compound, symmetry, theory, remark, result
In2Al3P4As, R3m, PET-OMAD-S (machine-learned potential), -, cell volume (hexagonal axes) 684.5 Å³; number of atoms in the cell 30
Mn4Fe8CoNi, C2, PBEsol, doubtful, unit cell volume 287.9 Å³; number of atoms in the cell 28
InZr₃N, No. 47, r2SCAN, -, conventional cell volume (Z = 1) 93.70 Å³
In2CO, P3m1, r2SCAN, -, unit cell volume 65.92 Å³; number of formula units Z 1
CoLaGe₂, No. 63, r2SCAN, -, unit cell volume 310.7 Å³; number of atoms in the cell 16
Al5GaP6, P31m, PET-MAD-S 1.6 (machine-learned potential), -, cell volume V (12 atoms) 246.5 Å³
TaV3Se8, P-6m2, r²SCAN+rVV10, -, conventional cell volume 251.6 Å³; number of formula units Z 1
W₃Ta₂Ti, No. 123, PET-OMAD-S (machine-learned potential), -, unit cell volume 97.24 Å³; number of formula units Z 1; volume per atom 16.21 Å³